[r²SCAN+rVV10] RbKBa₂Br₆ (R3): mean Bader basin volume (Rb) = 29.0 Å³, mean Bader basin volume (K) = 22.3 Å³, mean Bader basin volume (Ba) = 28.8 Å³, mean Bader basin volume (Br) = 47.1 Å³
[HSE06+SOC] rutile SnO₂, hole carriers: Seebeck coefficient at 300 K (doping 1e+18 per cm³) = 538 μV/K, Seebeck coefficient at 300 K (doping 1e+19 per cm³) = 342 μV/K, Seebeck coefficient at 300 K (doping 1e+20 per cm³) = 162 μV/K, Seebeck coefficient at 300 K (doping 1e+21 per cm³) = 52 μV/K